Computed values

DFT (PBEsol) predicts that Pb₃ZnMn₂Sr₂ (I4mm) has a unit cell volume of 438.8 Å³, a number of formula units Z of 2 and a volume per atom of 27.43 Å³.
r2SCAN meta-GGA predicts that Mo3Rh2Ni (P-6m2) has a volume of the unit cell of 84.56 Å³ and a number of atoms in the cell of 6.
HSE06 hybrid DFT predicts that InCaSr₂N (P4/mmm) has a unit-cell volume of 139.2 Å³ and a number of formula units Z of 1.
DFT (PBEsol) gives TiIr (Cmmm) a unit cell volume (8 atoms) of 116.6 Å³.
DFT (PBEsol) predicts that NbTaO₅ (Pm) has a conventional cell volume of 96.13 Å³, a number of formula units Z of 1 and a volume per atom of 13.73 Å³.
MACE-MPA-0 (machine-learned potential) predicts that AuSc₂NaO₄ (C2/m) has a unit cell volume of 230.0 Å³ and a number of formula units Z of 2.
HSE06 hybrid DFT gives Y12SiGeTe6Se4 (C2/m) a conventional cell volume (48 atoms) of 1279 Å³.
PET-OMat-S (machine-learned potential) gives SnAg₂CuSe₄ (I4̄) a cell volume V (Z = 2) of 419.1 Å³.
PET-OMAD-S (machine-learned potential) gives AlGa₄In (C2/m) a cell volume of 232.1 Å³, a number of formula units Z of 2 and a volume per atom of 19.34 Å³.
r2SCAN meta-GGA gives theta-manganese mononitride a conventional cell volume (4 atoms) of 36.72 Å³.
DFT (PBE) predicts that In₂NAs (P4̄m2) has a volume of the unit cell (4 atoms) of 87.80 Å³.
SCAN gives potassium tetraborate (P1̄) a cell volume of 613.1 Å³ and a number of formula units Z of 4.